r²SCAN+D3(BJ)-ATM gives spinel CdIn2O4 (space group Fd-3m) (+2% biaxial strain in the (110) plane, other dimensions held) a relative permittivity ε_r (electronic contribution, averaged over directions) of 4.508 and a directionally averaged long-wavelength refractive index of 2.123.